Computed values

compound, space group, functional, remark, net magnetic moment [μB per formula unit]
Nb3Ru5B2, P4/mbm, PBE, -, 0.00
KNiBr3, P6_3/mmc, r2SCAN+rVV10, -, 0.00
PaIr2, Fd-3m, r2SCAN, -, 0.00
Ti2Mn2VNiAl2, P-4m2, r2SCAN, another spin order may be lower, 7.15
Zn2NI, Pnma, r2SCAN+rVV10, -, 0.00
Sr2MnRuO6, I4/m, r2SCAN, the magnetic order is undecided, 0.00
CuTaO3, C2/m, r2SCAN+U, -, 0.00
Pt4CoRhCu8, P2/m, SOGGA, another spin order may be lower, 2.09
LiVI3, R3c, r2SCAN, -, 3.0
LaCuBC, P4/nmm, r2SCAN, -, 0.00
BaSr2Ga, P4/mmm, r2SCAN, -, 0.00
SnVPt2Se8, P2/m, GAM, another spin order may be lower, 1.25